| crystal | space group | method | remark | formation energy from the elements [eV atom⁻¹] |
|---|---|---|---|---|
| Pt₃Au₃NiSn | Amm2, no. 38 | r2SCAN | - | -0.07 |
| CuAu₅Si | P4/mmm, no. 123 | r2SCAN | - | 0.00 |
| TlAgCeCl₆ | P3̄1c, no. 163 | r2SCAN+rVV10 | - | -1.68 |
| SnZn3SSe3 | P3m1 | vdW-DF2 | doubtful: it includes the strain energy of another functional's geometry | -0.65 |
| Sc₃GeTe₂ | R3̄m, no. 166 | r2SCAN | - | -1.26 |
| NbCu | Cmcm, no. 63 | r2SCAN | - | 0.06 |
| Hf₃Fe₂In | P4/mmm, no. 123 | HSE06 | doubtful: it includes the strain energy of another functional's geometry | 0.05 |
| Mn₂Se₃ | R3̄, no. 148 | optB88-vdW | doubtful: it includes the strain energy of another functional's geometry | -0.43 |
| WPtNi₂Al₄ | R3m, no. 160 | HSE06 | - | -0.50 |
| Ba₂B₁₀O₁₇ | P1̄, no. 2 | PBE+D3 | - | -2.61 |
| NiZr₂S₄ | C2/m, no. 12 | r2SCAN | - | -1.48 |
| ScRh₄ZnGa₂ | P4/mmm, no. 123 | r2SCAN | - | -0.87 |